We ran r2SCAN on a sulfur-on-oxygen substitution next to a zirconium-on-gallium substitution in β-Ga2O3 [C2/m] and found that its ΔE relative to the closest pair (lowest found, q = +1, d = 3.53 Å) is -0.67 eV, its ΔE relative to the closest pair (lowest found, q = +1, d = 3.65 Å) is -0.80 eV and its ΔE relative to the closest pair (lowest found, q = +1, d = 4.4 Å) is -0.43 eV.